Calculated properties

r²SCAN run on BaCu2Au3 [P6/mmm, hexagonal] finished: unit cell volume (Z = 1) = 120.0 Å³
r²SCAN run on KLaSi [P6_3/mmc, hexagonal] finished: unit cell volume = 173.9 Å³, number of formula units Z = 2
HSE run on Rh2Co3Ni [C2/m, monoclinic] (remark: doubtful) finished: unit-cell volume = 154.2 Å³, number of atoms in the cell = 12, volume per atom = 12.85 Å³
r²SCAN run on KAu4Sn2 [I-4c2, tetragonal] finished: unit cell volume (Z = 4) = 661.9 Å³, volume per atom = 23.64 Å³